{"compound": "ZrGdP", "space_group": "I4/mmm", "method": "DFT-r2SCAN", "magnetic moment per atom [μ_B/atom]": 0.0}